First-principles data

cubic SnSbF$_{6}$ (Fm$\bar{3}$m) by DFT (r2SCAN) -> E_above_hull 205 meV/atom, E$_{coh}$ 3.72 eV atom⁻¹, density of states at the Fermi energy 0.23 per eV per atom, Sommerfeld constant without mass enhancement 4.32 mJ/(mol K²), ρ 3.62 g/cc, DFT+SOC formation energy -2.327 eV atom⁻¹
orthorhombic BaAuIn$_{2}$Ga (Imm2) by DFT (r2SCAN) -> E_above_hull 54 meV/atom, E$_{coh}$ 3.19 eV atom⁻¹, density of states at the Fermi energy 0.40 per eV per atom, Sommerfeld constant without mass enhancement 4.75 mJ/(mol K²), ρ 7.99 g/cc, DFT+SOC formation energy -0.578 eV atom⁻¹
orthorhombic Fe$_{2}$CoPd$_{3}$ (Cmmm) by DFT (r2SCAN) -> E_above_hull 93 meV/atom, E$_{coh}$ 4.48 eV atom⁻¹, density of states at the Fermi energy 0.61 per eV per atom, Sommerfeld constant without mass enhancement 8.70 mJ/(mol K²), ρ 10.01 g/cc
tetragonal BaRh$_{2}$Bi$_{2}$ (I4/mmm) by r2SCAN+rVV10 -> E_above_hull 68 meV/atom, E$_{coh}$ 4.26 eV atom⁻¹, density of states at the Fermi energy 0.99 per eV per atom, Sommerfeld constant without mass enhancement 11.65 mJ/(mol K²), ρ 9.68 g/cc, DFT+SOC formation energy -0.428 eV atom⁻¹
orthorhombic SrCoSn$_{2}$ (Cmcm) by DFT (r2SCAN) -> E_above_hull 120 meV/atom, E$_{coh}$ 3.59 eV atom⁻¹, density of states at the Fermi energy 0.40 per eV per atom, Sommerfeld constant without mass enhancement 3.80 mJ/(mol K²), ρ 6.33 g/cc, DFT+SOC formation energy -0.334 eV atom⁻¹
tetragonal CaNi$_{2}$Si$_{2}$ (I4/mmm) by DFT (r2SCAN) -> E_above_hull 0.0 meV/atom, E$_{coh}$ 4.80 eV atom⁻¹, density of states at the Fermi energy 0.54 per eV per atom, Sommerfeld constant without mass enhancement 6.35 mJ/(mol K²), ρ 4.69 g/cc
hexagonal CaHgPb (P6$_{3}$/mmc) by DFT (r2SCAN) -> E_above_hull 96 meV/atom, E$_{coh}$ 2.22 eV atom⁻¹, density of states at the Fermi energy 0.31 per eV per atom, Sommerfeld constant without mass enhancement 2.16 mJ/(mol K²), ρ 8.70 g/cc, DFT+SOC formation energy -0.472 eV atom⁻¹
hexagonal SrNi$_{6}$Ge$_{4}$ (P$\bar{6}$m2) by DFT (r2SCAN) -> E_above_hull 57 meV/atom, E$_{coh}$ 4.45 eV atom⁻¹, density of states at the Fermi energy 0.49 per eV per atom, Sommerfeld constant without mass enhancement 12.5 mJ/(mol K²), ρ 7.92 g/cc
orthorhombic Y$_{2}$PdIn$_{3}$ (Pmm2) by DFT (r2SCAN) -> E_above_hull 80 meV/atom, E$_{coh}$ 3.95 eV atom⁻¹, density of states at the Fermi energy 0.52 per eV per atom, Sommerfeld constant without mass enhancement 7.32 mJ/(mol K²), ρ 7.27 g/cc
tetragonal Hf$_{2}$TiAl (P4/mmm) by DFT (r2SCAN) -> E_above_hull 35 meV/atom, E$_{coh}$ 5.49 eV atom⁻¹, density of states at the Fermi energy 0.81 per eV per atom, Sommerfeld constant without mass enhancement 7.60 mJ/(mol K²), ρ 9.45 g/cc, DFT+SOC formation energy -0.238 eV atom⁻¹
SmH2 (Fm-3m) by DFT (r2SCAN) -> E_above_hull 0.0 meV/atom, density of states at the Fermi energy 0.23 per eV per atom, Sommerfeld constant without mass enhancement 1.65 mJ/(mol K²), ρ 6.53 g/cc; vs experiment: density 6.52 g/cm³
cubic Pa$_{2}$Ir$_{6}$B (Fm$\bar{3}$m) by DFT (r2SCAN) -> E_above_hull 0.0 meV/atom, E$_{coh}$ 7.70 eV atom⁻¹, density of states at the Fermi energy 0.47 per eV per atom, Sommerfeld constant without mass enhancement 9.99 mJ/(mol K²), ρ 18.99 g/cc, DFT+SOC formation energy -0.854 eV atom⁻¹
tetragonal Ir$_{5}$ZnGa$_{4}$ (P4/mmm) by DFT (r2SCAN) -> E_above_hull 13 meV/atom, E$_{coh}$ 5.28 eV atom⁻¹, density of states at the Fermi energy 0.15 per eV per atom, Sommerfeld constant without mass enhancement 3.5 mJ/(mol K²), ρ 15.76 g/cc, DFT+SOC formation energy -0.409 eV atom⁻¹
Ir5In6 (Immm) by DFT (r2SCAN) -> E_above_hull 41 meV/atom, E$_{coh}$ 4.74 eV atom⁻¹, density of states at the Fermi energy 0.33 per eV per atom, Sommerfeld constant without mass enhancement 8.5 mJ/(mol K²), ρ 13.93 g/cc, DFT+SOC formation energy -0.166 eV atom⁻¹
orthorhombic V$_{12}$RhSi$_{3}$ (Pmmm) by DFT (r2SCAN) -> E_above_hull 2 meV/atom, E$_{coh}$ 5.19 eV atom⁻¹, density of states at the Fermi energy 0.91 per eV per atom, Sommerfeld constant without mass enhancement 34.6 mJ/(mol K²), ρ 6.42 g/cc
cubic MnCoRhZn (F$\bar{4}$3m) by DFT (r2SCAN) -> E_above_hull 91 meV/atom, E$_{coh}$ 3.96 eV atom⁻¹, density of states at the Fermi energy 0.37 per eV per atom, Sommerfeld constant without mass enhancement 3.52 mJ/(mol K²), ρ 9.06 g/cc
monoclinic La$_{4}$SiAs$_{2}$Se (P2/m) by r2SCAN+rVV10 -> E_above_hull 42 meV/atom, E$_{coh}$ 5.51 eV atom⁻¹, density of states at the Fermi energy 0.13 per eV per atom, Sommerfeld constant without mass enhancement 2.48 mJ/(mol K²), ρ 5.74 g/cc
monoclinic Ti$_{4}$Cr$_{2}$C$_{3}$P$_{3}$ (C2/c) by DFT (r2SCAN) -> E_above_hull 65 meV/atom, E$_{coh}$ 5.73 eV atom⁻¹, density of states at the Fermi energy 0.42 per eV per atom, Sommerfeld constant without mass enhancement 11.8 mJ/(mol K²), ρ 4.91 g/cc
orthorhombic Sc$_{3}$Zn$_{11}$ (Immm) by DFT (r2SCAN) -> E_above_hull 11 meV/atom, E$_{coh}$ 2.33 eV atom⁻¹, density of states at the Fermi energy 0.48 per eV per atom, Sommerfeld constant without mass enhancement 16.0 mJ/(mol K²), ρ 6.33 g/cc
monoclinic Ni$_{3}$Pt$_{4}$Ga$_{2}$ (C2/m) by DFT (r2SCAN) -> E_above_hull 52 meV/atom, E$_{coh}$ 5.07 eV atom⁻¹, density of states at the Fermi energy 0.72 per eV per atom, Sommerfeld constant without mass enhancement 15.21 mJ/(mol K²), ρ 15.03 g/cc, DFT+SOC formation energy -0.350 eV atom⁻¹
orthorhombic Y$_{3}$Zn$_{2}$Al$_{3}$ (Cmcm) by DFT (r2SCAN) -> E_above_hull 7 meV/atom, E$_{coh}$ 3.76 eV atom⁻¹, density of states at the Fermi energy 0.46 per eV per atom, Sommerfeld constant without mass enhancement 8.64 mJ/(mol K²), ρ 4.61 g/cc
tetragonal Zr$_{2}$RhAu (P4/mmm) by DFT (r2SCAN) -> E_above_hull 98 meV/atom, E$_{coh}$ 5.70 eV atom⁻¹, density of states at the Fermi energy 0.78 per eV per atom, Sommerfeld constant without mass enhancement 7.36 mJ/(mol K²), ρ 10.71 g/cc, DFT+SOC formation energy -0.655 eV atom⁻¹
monoclinic MgPdIn$_{3}$ (P2$_{1}$/c) by DFT (r2SCAN) -> E_above_hull 27 meV/atom, E$_{coh}$ 2.93 eV atom⁻¹, density of states at the Fermi energy 0.39 per eV per atom, Sommerfeld constant without mass enhancement 4.60 mJ/(mol K²), ρ 7.48 g/cc
Fe3RhPt2 (P4/mmm) by DFT (r2SCAN) -> E_above_hull 31 meV/atom, E$_{coh}$ 5.41 eV atom⁻¹, density of states at the Fermi energy 0.55 per eV per atom, Sommerfeld constant without mass enhancement 7.74 mJ/(mol K²), ρ 13.38 g/cc, DFT+SOC formation energy -0.264 eV atom⁻¹